Calculations on Pt1 Se4 Sn1 [C2/m] (at 600 K) with r2SCAN+rVV10 yield a median mean free path of heat carriers of 41 nm, a median group velocity vg of the heat carriers of 2.4 km s⁻¹ and a thermal-conductivity-weighted median phonon lifetime of 15 ps. With r2SCAN+U, we obtain for MnTi4(PO4)6 [R-3] (at 300 K) a median mean free path of heat carriers of 3.9 nm, a median group velocity vg of the heat carriers of 2.7 km s⁻¹ and a thermal-conductivity-weighted median phonon lifetime of 1.4 ps. With r2SCAN+rVV10, we obtain for K1 S2 Tb1 [R3̄m] (at 600 K) a median mean free path of heat carriers of 12 nm, a median group velocity vg of the heat carriers of 2.3 km s⁻¹ and a thermal-conductivity-weighted median phonon lifetime of 5.2 ps. With r2SCAN+rVV10, we obtain for Ba1 Sb2 Sr2 [P3̄m1] (at 300 K) a median mean free path of heat carriers of 22 nm, a median group velocity vg of the heat carriers of 2.0 km s⁻¹ and a thermal-conductivity-weighted median phonon lifetime of 10 ps. Calculations on Br1 Nd1 S1 [P2₁/c] (at 600 K) with r2SCAN+rVV10 yield a median mean free path of heat carriers of 4.9 nm, a median group velocity vg of the heat carriers of 1.7 km s⁻¹ and a thermal-conductivity-weighted median phonon lifetime of 3.1 ps. With DFT (r2SCAN), we obtain for dysprosium ruthenate (Dy₂Ru₂O₇) [Fd3̄m] (at 300 K) a median mean free path of heat carriers of 83 nm, a median group velocity vg of the heat carriers of 3.2 km s⁻¹ and a thermal-conductivity-weighted median phonon lifetime of 23 ps. With DFT (r2SCAN), we obtain for Au1 Ba2 O6 Sc1 [Fm3̄m] (at 600 K) a median mean free path of heat carriers of 19 nm, a median group velocity vg of the heat carriers of 3.2 km s⁻¹ and a thermal-conductivity-weighted median phonon lifetime of 6.4 ps. With DFT (r2SCAN), we obtain for KMgP [P4/nmm] (at 600 K) a median mean free path of heat carriers of 9.8 nm, a median group velocity vg of the heat carriers of 2.9 km s⁻¹ and a thermal-conductivity-weighted median phonon lifetime of 3.0 ps. Calculations on AgGaCr4S8 [F-43m] (at 300 K) with DFT (r2SCAN) yield a median mean free path of heat carriers of 180 nm, a median group velocity vg of the heat carriers of 2.8 km s⁻¹ and a thermal-conductivity-weighted median phonon lifetime of 64 ps. With DFT (r2SCAN), we obtain for BaSiTeO6 [P312] (at 300 K) a median mean free path of heat carriers of 29 nm, a median group velocity vg of the heat carriers of 2.8 km s⁻¹ and a thermal-conductivity-weighted median phonon lifetime of 11 ps. Calculations on B3 Be4 Cs1 O9 [Pnma] (at 600 K) with DFT (r2SCAN) yield a median mean free path of heat carriers of 3.0 nm, a median group velocity vg of the heat carriers of 2.3 km s⁻¹ and a thermal-conductivity-weighted median phonon lifetime of 1.2 ps. Calculations on LN-type zinc metastannate (at 600 K) with DFT (r2SCAN) yield a median mean free path of heat carriers of 24 nm, a median group velocity vg of the heat carriers of 3.3 km s⁻¹ and a thermal-conductivity-weighted median phonon lifetime of 6.4 ps. With r2SCAN+rVV10, we obtain for SrCaZnBi2 [Cmc21] (at 600 K) a median mean free path of heat carriers of 10 nm, a median group velocity vg of the heat carriers of 1.7 km s⁻¹ and a thermal-conductivity-weighted median phonon lifetime of 6.6 ps. With DFT (r2SCAN), we obtain for thiospinel CoRh2S4 [Fd-3m] (at 300 K) a median mean free path of heat carriers of 170 nm, a median group velocity vg of the heat carriers of 3.1 km s⁻¹ and a thermal-conductivity-weighted median phonon lifetime of 52 ps. Calculations on Ca2 O8 Pt3 [C2/m] (at 600 K) with DFT (r2SCAN) yield a median mean free path of heat carriers of 33 nm, a median group velocity vg of the heat carriers of 2.6 km s⁻¹ and a thermal-conductivity-weighted median phonon lifetime of 11 ps. With DFT (r2SCAN), we obtain for La3 O6 Y1 [Ia3̄] (at 600 K) a median mean free path of heat carriers of 39 nm, a median group velocity vg of the heat carriers of 2.6 km s⁻¹ and a thermal-conductivity-weighted median phonon lifetime of 11 ps. Calculations on As1 Ge1 P1 Zn1 [Cc] (at 600 K) with DFT (r2SCAN) yield a median mean free path of heat carriers of 110 nm, a median group velocity vg of the heat carriers of 2.8 km s⁻¹ and a thermal-conductivity-weighted median phonon lifetime of 35 ps. Calculations on SrAgP [P63/mmc] (at 300 K) with DFT (r2SCAN) yield a median mean free path of heat carriers of 14 nm, a median group velocity vg of the heat carriers of 1.8 km s⁻¹ and a thermal-conductivity-weighted median phonon lifetime of 9.1 ps. With r2SCAN+rVV10, we obtain for As1 P3 [Pm] (at 300 K) a median mean free path of heat carriers of 19 nm, a median group velocity vg of the heat carriers of 2.9 km s⁻¹ and a thermal-conductivity-weighted median phonon lifetime of 6.3 ps. Calculations on Ba3 Fe1 S6 U1 [R3̄c] (at 300 K) with r2SCAN+rVV10 yield a median mean free path of heat carriers of 33 nm, a median group velocity vg of the heat carriers of 2.3 km s⁻¹ and a thermal-conductivity-weighted median phonon lifetime of 14 ps. Calculations on Ti6Ge5 [Ibam] (at 600 K) with DFT (r2SCAN) yield a median mean free path of heat carriers of 16 nm, a median group velocity vg of the heat carriers of 3.3 km s⁻¹ and a thermal-conductivity-weighted median phonon lifetime of 4.9 ps. With r2SCAN+U, we obtain for Sr3CoScO6 [R-3c] (at 600 K) a median mean free path of heat carriers of 9.6 nm, a median group velocity vg of the heat carriers of 3.6 km s⁻¹ and a thermal-conductivity-weighted median phonon lifetime of 3.1 ps. Calculations on Mg1 O6 Pt1 Te1 [P3̄1c] (at 600 K) with DFT (r2SCAN) yield a median mean free path of heat carriers of 23 nm, a median group velocity vg of the heat carriers of 3.0 km s⁻¹ and a thermal-conductivity-weighted median phonon lifetime of 7.2 ps. Calculations on Bi1 Na3 O4 [P2/c] (at 600 K) with DFT (r2SCAN) yield a median mean free path of heat carriers of 9.7 nm, a median group velocity vg of the heat carriers of 2.7 km s⁻¹ and a thermal-conductivity-weighted median phonon lifetime of 3.5 ps. With DFT (r2SCAN), we obtain for Mg2 S3 Sr1 [P3̄m1] (at 600 K) a median mean free path of heat carriers of 4.9 nm, a median group velocity vg of the heat carriers of 2.8 km s⁻¹ and a thermal-conductivity-weighted median phonon lifetime of 2.0 ps. Calculations on ZnAl4S7 [Pmn21] (at 300 K) with r2SCAN+rVV10 yield a median mean free path of heat carriers of 60 nm, a median group velocity vg of the heat carriers of 2.5 km s⁻¹ and a thermal-conductivity-weighted median phonon lifetime of 21 ps. With DFT (r2SCAN), we obtain for Fe3 Se4 V1 [P4̄] (at 600 K) a median mean free path of heat carriers of 45 nm, a median group velocity vg of the heat carriers of 1.7 km s⁻¹ and a thermal-conductivity-weighted median phonon lifetime of 20 ps. With r2SCAN+rVV10, we obtain for O1 Sb2 Se2 [C2/m] (at 300 K) a median mean free path of heat carriers of 15 nm, a median group velocity vg of the heat carriers of 1.9 km s⁻¹ and a thermal-conductivity-weighted median phonon lifetime of 8.8 ps. Calculations on As4 Hf3 Ni1 Pd3 [Pm] (at 300 K) with DFT (r2SCAN) yield a median mean free path of heat carriers of 39 nm, a median group velocity vg of the heat carriers of 2.2 km s⁻¹ and a thermal-conductivity-weighted median phonon lifetime of 16 ps. With DFT (r2SCAN), we obtain for N2 Sc4 Se3 [C2/m] (at 300 K) a median mean free path of heat carriers of 15 nm, a median group velocity vg of the heat carriers of 2.8 km s⁻¹ and a thermal-conductivity-weighted median phonon lifetime of 6.4 ps. Calculations on Cl1 O2 Sb1 Sr1 [Cmcm] (at 300 K) with DFT (r2SCAN) yield a median mean free path of heat carriers of 16 nm, a median group velocity vg of the heat carriers of 2.4 km s⁻¹ and a thermal-conductivity-weighted median phonon lifetime of 7.5 ps. Calculations on K1 Nd1 S4 Si1 [P2₁] (at 300 K) with r2SCAN+rVV10 yield a median mean free path of heat carriers of 16 nm, a median group velocity vg of the heat carriers of 2.1 km s⁻¹ and a thermal-conductivity-weighted median phonon lifetime of 7.1 ps.